Calculated properties

| Crystal | Space group | Theory | Splitting of the top two valence bands [eV] |
|---|---|---|---|
| CaBeSi2O6 | #15 | DFT-r2SCAN | 0.00 |
| C24H24BN | I-42m | r2SCAN+rVV10 | 0.00 |
| Cs4Bi2O5 | #8 | r2SCAN+rVV10 | 0.13 |
| BaZrTeO6 | P-31c | DFT-r2SCAN | 0.04 |
| Ra2Sn | Fm-3m | DFT-r2SCAN | 0.00 |
| Ca2ZnCrN4 | Pmn21 | DFT-r2SCAN | 0.00 |
| C12H21CuN2Si | P-1 | r2SCAN+rVV10 | 0.05 |
| Cs3GeF7 | #127 | DFT-r2SCAN | 0.00 |
| Rb2CdAsH | #11 | r2SCAN+rVV10 | 0.00 |
| SmH2I | R-3m | r2SCAN+rVV10 | 0.97 |
| C9H10O2 | #4 | r2SCAN+rVV10 | 0.00 |
| CuMo2SbO8 | C2/c | DFT-r2SCAN | 0.00 |
| C15H11ClN4 | #2 | r2SCAN+rVV10 | 0.13 |
| SrCu2F8 | #97 | DFT-r2SCAN | 0.04 |
| CsAu | #63 | DFT-r2SCAN | 2.43 |
| K3Sc2SbTe6 | C2/m | r2SCAN+rVV10 | 0.19 |
| K2ReH9 | #189 | DFT-r2SCAN | 0.01 |
| Ag3HfF7 | #8 | DFT-r2SCAN | 0.02 |
| Ra2TeSe2 | I4/mmm | r2SCAN+rVV10 | 0.00 |
| KAlBr6 | #1 | r2SCAN+rVV10 | 0.02 |
| Ag3CuIn4Te8 | #81 | r2SCAN+rVV10 | 0.00 |
| Sr5P3H | #193 | r2SCAN+rVV10 | 0.98 |
| CsCdAsO4 | #11 | DFT-r2SCAN | 0.00 |
| LaZnAl11O19 | #186 | DFT-r2SCAN | 0.00 |
| Rb3Sc2InS6 | C2/m | r2SCAN+rVV10 | 0.00 |
| LaIn2GaBr6 | #146 | r2SCAN+rVV10 | 0.17 |
| CaAgAlF6 | #163 | DFT-r2SCAN | 0.00 |
| Cu2HgSiSe2S2 | #5 | DFT-r2SCAN | 0.02 |
| MgAu2F8 | #82 | DFT-r2SCAN | 0.00 |
| CsCuC2 | #131 | DFT-r2SCAN | 0.00 |
| C7H19IN2 | P21 | r2SCAN+rVV10 | 0.00 |
| Dy2GeTaN5 | #36 | DFT-r2SCAN | 0.05 |